Computed values

r2SCAN+U predicts that beta-CrPO4 [Cmcm] (at 300 K) has a lattice thermal conductivity κL of an individual 100 nm crystallite along the a axis of 22 W/(m·K), a b-axis κph within one 100 nm crystallite of 14 W/(m·K) and a lattice contribution to the thermal conductivity along c within one grain of size 100 nm of 17 W/(m·K). DFT (r2SCAN) gives monoclinic BiGeF7 [#4] (at 300 K) a lattice thermal conductivity κL of an individual 100 nm crystallite along the a axis of 1.0 W/(m·K), a b-axis κph within one 100 nm crystallite of 1.1 W/(m·K) and a lattice contribution to the thermal conductivity along c within one grain of size 100 nm of 0.99 W/(m·K). DFT (r2SCAN) predicts that monoclinic Sr2LaSbO6 [#14] (at 600 K) has a lattice thermal conductivity κL of an individual 100 nm crystallite along the a axis of 1.3 W/(m·K), a b-axis κph within one 100 nm crystallite of 1.2 W/(m·K) and a lattice contribution to the thermal conductivity along c within one grain of size 100 nm of 1.2 W/(m·K). DFT (r2SCAN) gives ZrP2S6 [P42/m] (at 300 K) a lattice thermal conductivity κL of an individual 100 nm crystallite along the a axis of 1.2 W/(m·K), a b-axis κph within one 100 nm crystallite of 1.2 W/(m·K) and a lattice contribution to the thermal conductivity along c within one grain of size 100 nm of 1.4 W/(m·K). r2SCAN+U gives orthorhombic NiCoGeO4 [#74] (at 600 K) a lattice thermal conductivity κL of an individual 100 nm crystallite along the a axis of 7.6 W/(m·K), a b-axis κph within one 100 nm crystallite of 8.3 W/(m·K) and a lattice contribution to the thermal conductivity along c within one grain of size 100 nm of 7.9 W/(m·K). DFT (r2SCAN) gives triclinic Ba2Cu7(AsO4)6 [#2] (at 600 K) a lattice thermal conductivity κL of an individual 100 nm crystallite along the a axis of 1.3 W/(m·K), a b-axis κph within one 100 nm crystallite of 0.96 W/(m·K) and a lattice contribution to the thermal conductivity along c within one grain of size 100 nm of 1.2 W/(m·K). DFT (r2SCAN) gives tetragonal HgBeS2 [#122] (at 600 K) a lattice thermal conductivity κL of an individual 100 nm crystallite along the a axis of 0.90 W/(m·K), a b-axis κph within one 100 nm crystallite of 0.90 W/(m·K) and a lattice contribution to the thermal conductivity along c within one grain of size 100 nm of 0.88 W/(m·K). DFT (r2SCAN) predicts that trigonal Na2GeTeO6 [#163] (at 300 K) has a lattice thermal conductivity κL of an individual 100 nm crystallite along the a axis of 7.2 W/(m·K), a b-axis κph within one 100 nm crystallite of 7.2 W/(m·K) and a lattice contribution to the thermal conductivity along c within one grain of size 100 nm of 2.2 W/(m·K). r2SCAN+rVV10 gives monoclinic CrSnSe3 [#11] (at 600 K) (remark: metallic, and in good metals electrons carry most of the heat; the lattice part leaves out scattering by electrons, so may be too high) a lattice thermal conductivity κL of an individual 100 nm crystallite along the a axis of 1.5 W/(m·K), a b-axis κph within one 100 nm crystallite of 2.3 W/(m·K) and a lattice contribution to the thermal conductivity along c within one grain of size 100 nm of 0.28 W/(m·K). DFT (r2SCAN) predicts that Al2GeO5 [Cmcm] (at 300 K) has a lattice thermal conductivity κL of an individual 100 nm crystallite along the a axis of 6.1 W/(m·K), a b-axis κph within one 100 nm crystallite of 5.3 W/(m·K) and a lattice contribution to the thermal conductivity along c within one grain of size 100 nm of 6.5 W/(m·K). r2SCAN+U gives monoclinic CoMn2SiO4 [#8] (at 300 K) a lattice thermal conductivity κL of an individual 100 nm crystallite along the a axis of 2.7 W/(m·K), a b-axis κph within one 100 nm crystallite of 2.9 W/(m·K) and a lattice contribution to the thermal conductivity along c within one grain of size 100 nm of 2.1 W/(m·K). r2SCAN+rVV10 predicts that monoclinic MnGeS3 [#14] (at 300 K) has a lattice thermal conductivity κL of an individual 100 nm crystallite along the a axis of 0.50 W/(m·K), a b-axis κph within one 100 nm crystallite of 0.75 W/(m·K) and a lattice contribution to the thermal conductivity along c within one grain of size 100 nm of 2.9 W/(m·K). DFT (r2SCAN) predicts that monoclinic Ba2Mg3H10 [#12] (at 600 K) has a lattice thermal conductivity κL of an individual 100 nm crystallite along the a axis of 1.7 W/(m·K), a b-axis κph within one 100 nm crystallite of 2.5 W/(m·K) and a lattice contribution to the thermal conductivity along c within one grain of size 100 nm of 1.5 W/(m·K). DFT (r2SCAN) predicts that orthorhombic Mg3SeS2 [#71] (at 600 K) has a lattice thermal conductivity κL of an individual 100 nm crystallite along the a axis of 2.3 W/(m·K), a b-axis κph within one 100 nm crystallite of 2.1 W/(m·K) and a lattice contribution to the thermal conductivity along c within one grain of size 100 nm of 1.9 W/(m·K). DFT (r2SCAN) gives monoclinic ordered CuAlSe0.5S1.5 [#5] (at 300 K) a lattice thermal conductivity κL of an individual 100 nm crystallite along the a axis of 2.5 W/(m·K), a b-axis κph within one 100 nm crystallite of 2.3 W/(m·K) and a lattice contribution to the thermal conductivity along c within one grain of size 100 nm of 2.3 W/(m·K). r2SCAN+U gives orthorhombic WOF3 [#19] (at 300 K) a lattice thermal conductivity κL of an individual 100 nm crystallite along the a axis of 1.5 W/(m·K), a b-axis κph within one 100 nm crystallite of 2.4 W/(m·K) and a lattice contribution to the thermal conductivity along c within one grain of size 100 nm of 1.8 W/(m·K). DFT (r2SCAN) gives tetragonal Zr4O5N2 [#108] (at 300 K) a lattice thermal conductivity κL of an individual 100 nm crystallite along the a axis of 3.9 W/(m·K), a b-axis κph within one 100 nm crystallite of 3.9 W/(m·K) and a lattice contribution to the thermal conductivity along c within one grain of size 100 nm of 4.3 W/(m·K). r2SCAN+rVV10 predicts that orthorhombic Yb(OH)2Cl [#62] (at 300 K) has a b-axis κph within one 100 nm crystallite of 6.0 W/(m·K) and a lattice contribution to the thermal conductivity along c within one grain of size 100 nm of 3.3 W/(m·K). DFT (r2SCAN) gives monoclinic LiInW2O8 [#15] (at 600 K) a lattice thermal conductivity κL of an individual 100 nm crystallite along the a axis of 1.9 W/(m·K), a b-axis κph within one 100 nm crystallite of 1.4 W/(m·K) and a lattice contribution to the thermal conductivity along c within one grain of size 100 nm of 2.5 W/(m·K). DFT (r2SCAN) gives tetragonal Ag2MnSnS4 [#82] (at 300 K) a lattice thermal conductivity κL of an individual 100 nm crystallite along the a axis of 0.62 W/(m·K), a b-axis κph within one 100 nm crystallite of 0.62 W/(m·K) and a lattice contribution to the thermal conductivity along c within one grain of size 100 nm of 0.55 W/(m·K). DFT (r2SCAN) gives Na2UTe2O10 [C2/m] (at 300 K) a lattice thermal conductivity κL of an individual 100 nm crystallite along the a axis of 0.73 W/(m·K), a b-axis κph within one 100 nm crystallite of 3.7 W/(m·K) and a lattice contribution to the thermal conductivity along c within one grain of size 100 nm of 1.7 W/(m·K). r2SCAN+U gives tetragonal Ni(VO)2(PO4)2·4H2O [#87] (at 300 K) a lattice contribution to the thermal conductivity along c within one grain of size 100 nm of 3.1 W/(m·K). DFT (r2SCAN) predicts that trigonal AgCuF6 [#149] (at 300 K) has a lattice thermal conductivity κL of an individual 100 nm crystallite along the a axis of 4.6 W/(m·K), a b-axis κph within one 100 nm crystallite of 4.6 W/(m·K) and a lattice contribution to the thermal conductivity along c within one grain of size 100 nm of 9.1 W/(m·K). DFT (r2SCAN) predicts that trigonal AgTaTeO6 [#163] (at 300 K) has a lattice thermal conductivity κL of an individual 100 nm crystallite along the a axis of 2.6 W/(m·K), a b-axis κph within one 100 nm crystallite of 2.6 W/(m·K) and a lattice contribution to the thermal conductivity along c within one grain of size 100 nm of 0.67 W/(m·K).